compound & space group & functional & result \\
\hline
AlV$_{2}$C & R3m, No. 160 & r²SCAN & V–C nearest-neighbor distance 2.01 angstrom; V–Al nearest-neighbor distance 2.72 angstrom \\
Ni$_{5}$CaSi$_{2}$ & Immm, No. 71 & r²SCAN & Ni–Si nearest-neighbor distance 2.22 angstrom; Ca–Si nearest-neighbor distance 2.94 angstrom \\
scheelite-type CrHoO$_{4}$ & - & r2SCAN+U & Cr–O nearest-neighbor distance 1.71 angstrom; Ho–O nearest-neighbor distance 2.31 angstrom \\
SnMgAg$_{2}$S$_{4}$ & P$\bar{4}$2m, No. 111 & r²SCAN & Sn–S nearest-neighbor distance 2.42 angstrom; Mg–S nearest-neighbor distance 2.46 angstrom; Ag–S nearest-neighbor distance 2.55 angstrom \\
CrBrCl & Cm, No. 8 & r2SCAN+U+rVV10 & Cr–Cl nearest-neighbor distance 2.41 angstrom; Cr–Br nearest-neighbor distance 2.53 angstrom \\
In$_{5}$MgSc$_{2}$ & Amm2, No. 38 & r²SCAN & Mg–In nearest-neighbor distance 3.10 angstrom; Sc–In nearest-neighbor distance 3.11 angstrom; shortest In–In bond length 3.12 angstrom \\
Na2CdIrF8 & Cmmm & r²SCAN & Ir–F nearest-neighbor distance 1.93 angstrom; Cd–F nearest-neighbor distance 2.07 angstrom; Na–F nearest-neighbor distance 2.21 angstrom \\
LuSrGe$_{4}$N$_{7}$ & P6$_{3}$mc, No. 186 & r²SCAN & Ge–N nearest-neighbor distance 1.82 angstrom; Lu–N nearest-neighbor distance 2.28 angstrom; Sr–N nearest-neighbor distance 3.02 angstrom \\
WBe$_{4}$O$_{7}$ & F$\bar{4}$3m, No. 216 & r²SCAN & Be–O nearest-neighbor distance 1.63 angstrom; W–O nearest-neighbor distance 1.92 angstrom \\
Na2CuFeO4 & P2/m & r2SCAN+U & Cu–O nearest-neighbor distance 2.03 angstrom; Fe–O nearest-neighbor distance 2.05 angstrom; Na–O nearest-neighbor distance 2.33 angstrom \\
Ba$_{3}$Li$_{4}$As$_{4}$ & Immm, No. 71 & r²SCAN & shortest As–As bond length 2.48 angstrom; Li–As nearest-neighbor distance 2.79 angstrom; Li–Ba nearest-neighbor distance 3.31 angstrom; Ba–As nearest-neighbor distance 3.34 angstrom \\
AlCuSrSi$_{2}$ & I$\bar{4}$m2, No. 119 & r²SCAN & shortest Si–Si bond length 2.43 angstrom; Al–Si nearest-neighbor distance 2.51 angstrom; Cu–Si nearest-neighbor distance 2.51 angstrom; Sr–Si nearest-neighbor distance 3.24 angstrom \\
MnFr$_{2}$Te$_{2}$ & Ibam, No. 72 & r2SCAN+rVV10 & Mn–Te nearest-neighbor distance 2.75 angstrom; Fr–Te nearest-neighbor distance 3.85 angstrom \\
ZrY$_{2}$Na$_{2}$Se$_{6}$ & C2/m, No. 12 & r2SCAN+rVV10 & Zr–Se nearest-neighbor distance 2.71 angstrom; Y–Se nearest-neighbor distance 2.84 angstrom; Na–Se nearest-neighbor distance 2.96 angstrom \\
UHBr$_{6}$ & P$\bar{1}$, No. 2 & r2SCAN+rVV10 & H–Br nearest-neighbor distance 1.71 angstrom; U–Br nearest-neighbor distance 2.63 angstrom \\
Al$_{3}$PtMg$_{3}$Si$_{2}$ & P$\bar{6}$2m, No. 189 & r²SCAN & Al–Si nearest-neighbor distance 2.57 angstrom; Pt–Al nearest-neighbor distance 2.59 angstrom; Mg–Pt nearest-neighbor distance 2.71 angstrom \\
Au$_{4}$Pt$_{3}$Ca$_{2}$ & Fmmm, No. 69 & r²SCAN & shortest Pt–Pt bond length 2.67 angstrom; shortest Au–Au bond length 2.70 angstrom; Ca–Au nearest-neighbor distance 3.12 angstrom \\
InMnF$_{3}$ & Pm$\bar{3}$m, No. 221 & r2SCAN+U & Mn–F nearest-neighbor distance 2.12 angstrom; In–F nearest-neighbor distance 3.00 angstrom \\
C$_{10}$H$_{6}$Cl$_{4}$CuI$_{2}$N$_{2}$ & C2/m, No. 12 & r2SCAN+rVV10 & C–H nearest-neighbor distance 1.08 angstrom; C–N nearest-neighbor distance 1.34 angstrom; shortest C–C bond length 1.38 angstrom; C–Cl nearest-neighbor distance 1.71 angstrom; Cu–N nearest-neighbor distance 2.03 angstrom; C–I nearest-neighbor distance 2.09 angstrom \\
WV$_{8}$Nb$_{3}$ & P3m1, No. 156 & r²SCAN & shortest V–V bond length 2.47 angstrom; Nb–V nearest-neighbor distance 2.86 angstrom; V–W nearest-neighbor distance 2.86 angstrom \\
Y$_{5}$Si$_{2}$As$_{2}$ & Cmce, No. 64 & r²SCAN & shortest Si–Si bond length 2.67 angstrom; Y–As nearest-neighbor distance 2.93 angstrom \\
BaSr2PbF8 & I4/mmm & r²SCAN & Sr–F nearest-neighbor distance 2.53 angstrom; Pb–F nearest-neighbor distance 2.57 angstrom; Ba–F nearest-neighbor distance 2.64 angstrom \\
CaSr$_{8}$Ba$_{3}$ & P$\bar{3}$1m, No. 162 & r²SCAN & Sr–Ca nearest-neighbor distance 4.24 angstrom; shortest Sr–Sr bond length 4.26 angstrom; shortest Ba–Ba bond length 4.34 angstrom \\
PbTcP$_{2}$O$_{8}$ & C2/m, No. 12 & r²SCAN & P–O nearest-neighbor distance 1.51 angstrom; Tc–O nearest-neighbor distance 1.96 angstrom; Pb–O nearest-neighbor distance 2.61 angstrom \\
FeRu4ZnGa2 & P4/mmm & r²SCAN & Fe–Ru nearest-neighbor distance 2.57 angstrom; Ru–Ga nearest-neighbor distance 2.57 angstrom; Ru–Zn nearest-neighbor distance 2.60 angstrom \\
LaNaKCl$_{5}$ & C2/c, No. 15 & r2SCAN+rVV10 & Na–Cl nearest-neighbor distance 2.61 angstrom; La–Cl nearest-neighbor distance 2.76 angstrom; K–Cl nearest-neighbor distance 3.04 angstrom \\
CuNi$_{2}$Hf$_{3}$ & Cmmm, No. 65 & r²SCAN & Hf–Ni nearest-neighbor distance 2.70 angstrom; Hf–Cu nearest-neighbor distance 2.75 angstrom \\
BaSi$_{6}$ & Cmcm, No. 63 & r²SCAN & shortest Si–Si bond length 2.39 angstrom; Ba–Si nearest-neighbor distance 3.21 angstrom \\
GaAuV$_{2}$ & P4/mmm, No. 123 & r²SCAN & Au–Ga nearest-neighbor distance 2.68 angstrom; shortest V–V bond length 2.68 angstrom \\
NbGd$_{2}$KO$_{6}$ & C2/m, No. 12 & r²SCAN & Nb–O nearest-neighbor distance 1.84 angstrom; Gd–O nearest-neighbor distance 2.26 angstrom; K–O nearest-neighbor distance 2.57 angstrom \\
Rb3CmSb2O6 & P-3m1 & r²SCAN & Sb–O nearest-neighbor distance 1.94 angstrom; nearest-neighbour distance d(Cm–O) 2.35 angstrom; Rb–O nearest-neighbor distance 3.02 angstrom \\
Ba2SnSbAs & P21/m & r2SCAN+rVV10 & Sn–As nearest-neighbor distance 2.68 angstrom; Sn–Sb nearest-neighbor distance 2.92 angstrom; Ba–As nearest-neighbor distance 3.11 angstrom \\